First-principles data

At the r2SCAN meta-GGA level, orthorhombic Ca2RhIr4B4 [No. 69] shows a V_zz(B) of 0.89 ×10²¹ V/m², an electric field gradient asymmetry η at the boron nucleus of 0.48, a magnitude of the B quadrupole coupling constant of 0.878 MHz and a highest B NQR frequency of 0.456 MHz. At the r2SCAN with HSE06 band edges level, crystalline MoZrC2 on amorphous HfSiO4 with 2 O/nm² between them (remark: a learned potential made the glass; doubtful) shows a p-type Schottky barrier of 4.673 eV. According to r2SCAN+rVV10 with HSE06 band edges, a vanadium dopant on an In site in orthorhombic AgIn2SbTe2 [No. 36] (in the growth that favours it most) (remark: further charges may be stable) has a defect formation energy at mid-gap of 0.97 eV. At the r2SCAN+rVV10 level, monoclinic Cs2SnSe4 [No. 12] shows a number of electrons in occupied 5p states per Cs atom of 6.0, a band center ε_5p − E_VBM of occupied Cs states of -8.02 eV, a number of electrons in occupied 5s states per Sn atom of 1.2, a band center ε_5s − E_VBM of occupied Sn states of -7.96 eV, a number of electrons in occupied 5p states per Sn atom of 2.1 and a number of electrons in occupied 4p states per Se atom of 4.6. According to WC, monoclinic Ti2Zr2N3 [No. 12] (on the lattice of Ti2V2N3) has a DOS within ~0.2 eV of E_F of 0.355 states/eV per atom. At the DFT (PBEsol) level, InGaAlSb3 [Cm] (-1.5% uniaxial strain along [001]) shows a computed E_gap of 0.29 eV. At the r2SCAN meta-GGA level, LaB5O9 [P21/c] (at 300 K) shows a lattice thermal conductivity κ_L in the a direction of 4.5 W/m·K, a κ_ph ∥ b of 2.9 W/m·K and a LTC along the c-axis of 4.1 W/m·K. At the r2SCAN meta-GGA level, rhombohedral Sc4CoNi2Rh [No. 166] shows an elastic constant C11 of 188 GPa, an elastic constant C12 of 72.8 GPa, an elastic constant C13 of 69.8 GPa, an elastic constant C33 of 190 GPa, an elastic constant C44 of 55.4 GPa and an elastic constant C14 of -3.3 GPa.